Computed values

[r²SCAN+rVV10] monoclinic RbAgCl4 (space group C2/c): crystal density = 3.34 g/cm3, energy relative to competing phases = 45 meV per atom, E_coh = 2.65 eV per atom
[r²SCAN + SOC] orthorhombic CuSi2P3 (space group Imm2), CB electrons (remark: The undoped crystal's own electrons and holes change the coefficient by 10 μV/K or more up to 10²⁰ per cm³ at 300 K, up to 10²⁰ at 600 K and up to 10²⁰ at 900 K, and the second set's often at heavier doping and lower temperature too. Those values hang on the overlap, and on giving electrons and holes the same relaxation time. r2SCAN can close a real gap. HSE06 gives these bands a gap of 0.27 eV): thermoelectric power at 600 K and a carrier density of 1e+18 cm⁻³ = -25 μV K⁻¹, thermoelectric power at 600 K and a carrier density of 1e+19 cm⁻³ = -30 μV K⁻¹, thermoelectric power at 600 K and a carrier density of 1e+20 cm⁻³ = -73 μV K⁻¹, thermoelectric power at 600 K and a carrier density of 1e+21 cm⁻³ = -77 μV K⁻¹
[MACE-MPA-0 (machine-learned potential)] (111)-oriented cubic EuTl3 surface (space group Pm-3m), 8.2 Å thick film: surface energy per unit area = 0.42 J/m2
[PBEsol] tetragonal ScBi5Ga2O2 (space group I4/mmm): volume = 23.4 Å³ per atom
[r²SCAN + SOC] monoclinic Ba2AlTe4 (space group P2_1/m) (remark: The undoped crystal's own electrons and holes change the coefficient by 10 μV/K or more up to 10²⁰ per cm³ at 300 K, up to 10²¹ at 600 K and up to 10²¹ at 900 K, and the second set's often at heavier doping and lower temperature too. Those values, of which some even have their sign reversed, hang on the overlap, and on giving electrons and holes the same relaxation time. r2SCAN can close a real gap. HSE06 gives these bands no gap): thermopower S (undoped, best-conducting direction, 300 K) = -12 μV K⁻¹, thermopower S (undoped, best-conducting direction, 600 K) = 0 μV K⁻¹, thermopower S (undoped, best-conducting direction, 900 K) = 0 μV K⁻¹, zero-doping Seebeck coefficient at 300 K in the second most conductive principal direction = -14 μV K⁻¹, zero-doping Seebeck coefficient at 600 K in the second most conductive principal direction = 6 μV K⁻¹, zero-doping Seebeck coefficient at 900 K in the second most conductive principal direction = 15 μV K⁻¹
[r2SCAN] TiSb12O20 (space group I23), (301) surface (remark: perhaps lowered by a distortion): surface energy per unit area = 0.32 J/m2
[BLYP] In3AlAs2Sb2 (space group P1): computed HOMO-LUMO gap = 0.119 eV
[PET-OMat-S (machine-learned potential)] orthorhombic LaCoPt2Al2 (space group Cccm) (remark: doubtful: the cell and its end members may not have kept one structure): energy relative to the composition-weighted average of LaPt3Al2 and LaCo3Al2 in their P6/mmm forms = -29.43 meV per atom
[r²SCAN+rVV10] GeSbF5 (space group P1): formation energy relative to the convex hull = 35 meV per atom, E_coh = 3.96 eV per atom, crystal density = 4.33 g/cm3, ΔEf with SOC = -2.345 eV per atom
[r2SCAN] (100)-oriented tetragonal LiMnN2 surface (space group I-42d): surface energy per unit area = 1.42 J/m2
[r²SCAN+U] monoclinic RaMn(PO4)F2 (space group P2_1/c): electric field gradient Vzz at Ra = 22.1 ×10²¹ V/m², EFG asymmetry parameter η at the Ra site = 0.96, electric field gradient Vzz at P = -2.27 ×10²¹ V/m², EFG asymmetry parameter η at the P site = 0.46
[MACE-MPA-0 (machine-learned potential)] orthorhombic Ti6Co5Pd (space group Immm): bulk modulus = 157 GPa
[r2SCAN] orthorhombic SrLa2O4 (space group Pnma): density-of-states mass of conduction electrons = 1.3 m_0, effective density of states at the conduction band edge at 300 K = 3.5e+19 per cm³, spacing of the two lowest CBs = 0.26 eV, effective mass (holes) = 5.6 m_0, hole density-of-states effective mass = 10 m_0, 300 K effective density of valence-band states NV = 7.9e+20 per cm³
[r2SCAN] Y2ScInN4 (space group R3m): lattice parameter along the a axis = 3.372 angstrom, lattice constant c = 32.51 angstrom, crystal density = 6.123 g/cm3, nearest-neighbor distance averaged over all atoms = 2.352 angstrom
[r²SCAN+rVV10 with HSE06 band edges] monoclinic Cu2HgGeTe2Se2 (space group C2), V_Ge center, under the most favorable growth conditions for the defect (remark: further charges may be stable): formation energy (EF = Eg/2) = 1.99 eV
[r2SCAN] cubic ZrPtGe (space group F-43m), absolute temperature 600 K: size of cubic forces relative to harmonic forces in per cent for classical thermal motion = 18, Γ_4ph as a percentage of Γ_total for heat-carrying phonons = 7, coherence contribution to lattice thermal conductivity in percent = 1
[r2SCAN] trigonal Mg3PdAg2 (space group P-3m1): (ρλ)_max (worst transport axis) = 9.95 ×10⁻¹⁶ Ω m²
[r²SCAN+rVV10] SrLa3Sb3 (space group P213): occupied Sb 5p band center relative to the Fermi level = -2.53 eV
[HSE06] rhombohedral HgTlAs3O6 (space group R3): computed minimum vertical band gap = 3.241 eV
[r²SCAN with HSE06 band edges] monoclinic ZrO2, Ru_Zr center (remark: further charges may be stable): (-4/-2) CTL above the VBM = 4.83 eV, (-4/-2) CTL below the CBM = 0.37 eV
[r²SCAN+rVV10] tetragonal ZnBeTe2 (space group P-4m2): 3d orbital population per Zn atom (occupied states) = 10, zinc 3d band centre (filled states only, valence band top at zero) = -6.99 eV, 5s orbital population per Te atom (occupied states) = 1.6, tellurium 5s band centre (filled states only, valence band top at zero) = -11.31 eV, 5p orbital population per Te atom (occupied states) = 4.6, tellurium 5p band centre (filled states only, valence band top at zero) = -2.73 eV
[HSE06] β-Ga2O3 (space group C2/m), Be on Ga's site next to F on O's site: E_bind (Fermi level at the host's own trapped hole's level, energy cost of separating the pair) = 0.08 eV, E_bind (EF at midgap, energy cost of separating the pair) = 1.13 eV, E_bind (EF at the CBM, energy cost of separating the pair) = 1.13 eV, E_bind (neutral defects, energy cost of separating the pair) = 4.12 eV
[EAM (force field)] orthorhombic Ti5Pb (space group Cmmm) (remark: doubtful: it relaxed to a cell whose proportions differ from the given one's by over 8%): volume = 20.8 Å³ per atom
[r²SCAN+rVV10] Im-3m Ta(100) on R-3m BaGeF6(10-10): shortest interatomic distance across the interface = 1.93 angstrom, interfacial dipole = 0.08 eV
[r²SCAN+rVV10] rhombohedral LaScTe2 (space group R3m): average net Bader charge per La atom = 1.24 e, average net Bader charge per Sc atom = 1.56 e, average net Bader charge per Te atom = -1.40 e
[PBEsol] FeNi2Cu (space group P4/mmm): magnetic moment = 0.85 Bohr magnetons per atom
[rVV10] SeO2 (space group P42/mbc), +0.75% shear strain between [110] and [001]: computed minimum vertical band gap = 3.446 eV
[PBEsol] Sr4GeSn (space group R-3m): hole effective mass mh* harmonically averaged over directions = 0.464 m_0, G_Hill = 16.48 GPa, Young's modulus (Voigt–Reuss–Hill average) = 41.31 GPa, elastic stiffness constant C11 = 48.05 GPa, elastic stiffness constant C12 = 16.41 GPa
[r2SCAN] hexagonal Tl3BO3 (space group P6_3/m): K/μ = 2.03, speed of sound (longitudinal) = 2.32 km/s, transverse sound velocity = 1.26 km/s, average sound velocity = 1.41 km/s, T_Debye = 154 K, theoretical minimum κL = 0.37 W/m-K
[r2SCAN] pyrite-type PdSe2, Lu_Pd center, 1 of 8 replaced: electronic DOS in a window of about ±0.4 eV centered on the Fermi energy = 0.548 states/eV per atom
[LDA] NbS2 (space group P-6m2), sheet, 2 layers: cleaving energy = 0.28 J/m2
[r2SCAN] SrPt4Tl (space group F-43m): density of states at the Fermi level with spin-orbit coupling = 0.32 per eV per atom